MS-PBEl run on Bi8 Pd3 Pt1(0001) slab (space group R-3), 11.7 Å thick film finished: work function = 3.79 eV
r2SCAN run on B4 Ni1 Y1(101) slab (space group I4/mmm), top layer half a layer of B, then 4 B finished: work function = 5.40 eV
r2SCAN run on O4 Pt1 W1(010) slab (space group Cmmm) finished: work function = 6.35 eV
r2SCAN run on Sr3Pd2Sn4 (space group C2/m), (001) surface, ending in Pd over Sn finished: work function = 3.86 eV
r2SCAN+rVV10 run on Bi10Se3 (space group R-3m), (10-11) surface, ending in Se over Bi and Bi finished: work function = 4.25 eV
r2SCAN+rVV10 run on Er3 Nd2 Te6(10-1) slab (space group C2/m) finished: work function = 3.31 eV
r2SCAN run on Gd1 P1 Pt1(10-11) slab (space group P-6m2), top layer Pt, then Gd finished: work function = 3.69 eV
r2SCAN run on Mg13Al14 (space group Im-3m), (100) surface, ending in Al over 4 Al finished: work function = 3.90 eV
r2SCAN run on Y2Ni (space group Pnma), (010) surface, no spin finished: work function = 3.07 eV
r2SCAN run on Bi1 O2 Zr2(103) slab (space group I4/mmm) finished: work function = 3.52 eV
r2SCAN run on C2 Nb4 S1 Sn1(11-20) slab (space group P-6m2), 4.9 Å thick film finished: work function = 3.79 eV
r2SCAN+rVV10 run on Cd2 K1 Sb2(201) slab (space group P4/nmm) finished: work function = 3.47 eV
PBEsol run on B4 Nb3(100) slab (space group Immm), 4.7 Å thick film finished: work function = 4.30 eV [measured: B4 Nb3 (Immm): work function 3.88 eV (extrapolated to 0 K from linear high-temperature dependence)]
r2SCAN run on L12 Fe3Pt(110) slab (space group Pm-3m), top layer FePt, then 2 Fe finished: work function = 4.35 eV
r2SCAN run on Sc5 Si1 Te4(100) slab (space group I4/m), top layer half a layer of ScTe, then ScSi finished: work function = 3.55 eV
r2SCAN run on Co1 Pt2(001) slab (space group I41/amd), 17.2 Å thick film finished: work function = 5.18 eV
r2SCAN run on Dy2Ir2Sn (space group P4/mbm), (310) surface finished: work function = 3.63 eV
vdW-DF3-opt2 run on Au1 In4 Pd1(101) slab (space group P4/mmm), 14.9 Å thick film finished: work function = 4.26 eV
r2SCAN run on CaAu3Al7 (space group R-3c), (0001) surface, ending in half a plane of Ca over 3 Al finished: work function = 3.63 eV
r2SCAN run on B2 Co1 Fe1(111) slab (space group Amm2), top layer B, then Co finished: work function = 5.17 eV
r2SCAN run on Pu2Sn (space group P63/mmc), (10-10) surface finished: work function = 2.93 eV
r2SCAN run on Cr1 Ge3 La1(10-10) slab (space group P63/mmc), top layer Ge, then La finished: work function = 3.89 eV
rev-vdW-DF2 run on Pt1 Se1 Te1, sheet finished: work function = 5.11 eV
r2SCAN run on Ni2InGa2, (10-10) film, about 11 Å thick (on the ordered crystal's own axes), with Al for the outermost Ga finished: work function = 4.73 eV
PBEsol run on La2NiSn4 (space group Amm2), (110) surface, 8.0 Å film finished: work function = 3.62 eV
r2SCAN+rVV10 run on Nb2In2CS2 (space group R-3m), (0001) surface finished: work function = 3.56 eV
r2SCAN run on Sc2Ag2C (space group R-3m), (10-11) surface, 11.2 Å film (remark: doubtful: the cells may differ in a second way, such as a distortion that only some of them made, so their differences needn't come from the stated change) finished: work function = 2.95 eV
r2SCAN run on Pr2Pd4P3 (space group I-4m2), (112) surface finished: work function = 4.05 eV
r2SCAN run on B4 Ir5 Rh1(20-1) slab (space group C2/m), top layer half a layer of Rh, then IrB finished: work function = 4.77 eV
LDA run on Mg3 Y1 Zn3(0001) slab (space group P63/m), 6.8 Å thick film finished: work function = 3.98 eV
r2SCAN run on Gd1 In3(100) slab (space group Pm-3m), top layer 2 In, then GdIn finished: work function = 4.16 eV
r2SCAN run on Hf4VN4 (space group I4/m), (001) surface finished: work function = 2.80 eV